Crystal & Symmetry & Theory & Result \\
\hline
FeCuNi2 & P2/m & PBE & conventional cell volume 45.64 Å³; number of formula units Z 1 \\
C16H38Cl2CuN6O8 & P-1 & r2SCAN+rVV10 & cell volume 585.8 Å³; number of formula units Z 1 \\
NaCaClBr2 & Cmcm & PET-OMat-S (machine-learned potential) & cell volume V 578.4 Å³; number of atoms in the cell 20 \\
MnLi2N2 & P4_2/nmc & r2SCAN & unit cell volume (Z = 2) 95.30 Å³ \\
Sr4RhAg3 & R-3m & PBEsol & unit-cell volume (hexagonal axes) 638.3 Å³; number of formula units Z 3; volume per atom 26.60 Å³ \\
BiSbTe2S & Cm & PBE+D3(BJ) & cell volume 604.7 Å³; number of formula units Z 4 \\
ordered Zr0.5Ti0.5O2 & I4_1/amd & PET-MAD-S 1.6 (machine-learned potential) & cell volume V 295.2 Å³; number of atoms in the cell 24; volume per atom 12.30 Å³ \\
ZnCu2Au & P4/mmm & HSE06 & conventional cell volume (4 atoms) 55.76 Å³ \\